Simulation summary

According to r²SCAN, with independent particles, Bi4WO8Te (space group Pnc2) (gap: own, wavelength: 248, period: 100, width: 30, height: 150) has a film's refractive index n at 248 nm of 2.60 and a film's extinction coefficient k at 248 nm of 1.83.